r2SCAN run on LaIr6Si4 in P-6m2 finished: E_hull = 0.0 meV per atom, cohesive energy (E_coh) = 6.83 eV atom⁻¹, density of states at the Fermi level = 0.28 per eV per atom, γ_bare = 7.2 mJ/(mol K²), calculated density = 14.13 g/cm^3, E_form (SOC) = -0.863 eV atom⁻¹
r2SCAN run on orthorhombic SrScSn in Pnma, #62 finished: E_hull = 69 meV per atom, cohesive energy (E_coh) = 3.67 eV atom⁻¹, density of states at the Fermi level = 0.53 per eV per atom, γ_bare = 3.75 mJ/(mol K²), calculated density = 4.49 g/cm^3, E_form (SOC) = -0.645 eV atom⁻¹
PBEsol+DMFT run on tetragonal CoNi₂Cd in P4/mmm, #123 finished: electronic specific-heat coefficient γ = 83.92 mJ/(mol K²)
r2SCAN run on tetragonal Zr₃TaPd₁₂ in P4/mmm, #123 finished: E_hull = 71 meV per atom, cohesive energy (E_coh) = 5.32 eV atom⁻¹, density of states at the Fermi level = 0.54 per eV per atom, γ_bare = 20.5 mJ/(mol K²), calculated density = 11.37 g/cm^3, E_form (SOC) = -0.685 eV atom⁻¹
PBEsol+DMFT run on YCo2Ge in Cmcm finished: electronic specific-heat coefficient γ = 9.896 mJ/(mol K²)
PBEsol+DMFT run on Rh4Co in R-3m, (10-11) surface, 9.2 Å film finished: electronic specific-heat coefficient γ = 36.905 mJ/(mol K²)
PET-MAD, harmonic, on a structure that the potential relaxed and DFT didn't run on monoclinic MgTaO in Cm, #8 finished: edge ratio ν_high/ν_low of the lowest-lying vibrational band gap predicted by an ML potential (1 for a gapless spectrum) = 1, ZPE (MLIP) = 56.8 meV per atom, MLIP vibrational entropy S_vib at 298 K = 67.5 J/(mol K)
r2SCAN run on tetragonal Hf₄MnPd₃ in P4/mmm, #123 finished: E_hull = 73 meV per atom, cohesive energy (E_coh) = 5.61 eV atom⁻¹, density of states at the Fermi level = 0.75 per eV per atom, γ_bare = 14.24 mJ/(mol K²), calculated density = 12.98 g/cm^3, E_form (SOC) = -0.492 eV atom⁻¹
r2SCAN run on amorphous nickel-tungsten-boron-phosphorus (40 at.% Ni, 30 at.% W, 20 at.% B and 10 at.% P) (remark: a learned potential made the glass) finished: density of states at the Fermi level = 0.53 per eV per atom, Sommerfeld constant from the bare density of states = 1.6 ×10⁻⁴ k_B/K per atom
r2SCAN+U run on monoclinic InVO₂ in C2/m, #12 finished: E_hull = 47 meV per atom, density of states at the Fermi level = 0.06 per eV per atom, γ_bare = 0.52 mJ/(mol K²), calculated density = 6.32 g/cm^3
r2SCAN+rVV10 run on Sr2LaGaO in P4/mmm finished: E_hull = 50 meV per atom, cohesive energy (E_coh) = 4.24 eV atom⁻¹, density of states at the Fermi level = 0.20 per eV per atom, γ_bare = 2.40 mJ/(mol K²), calculated density = 5.17 g/cm^3
PBEsol run on hexagonal SrCuP in P-6m2, #187 finished: third-law entropy at 298.15 K = 98.70 J/(mol K)